Calculated properties

r2SCAN+rVV10 predicts that the hafnium aluminum silicide Hf₄AlSi [#97] has a hyperbolic bandwidth of 0.00 eV, a C* (CIE L*C*h) of 3, a CIELAB L* of 73, an a* (CIE 1976 L*a*b*) of 2, a b* component in CIE L*a*b* color space of -2 and a minimum plasma frequency over polarization directions of 2.94 eV.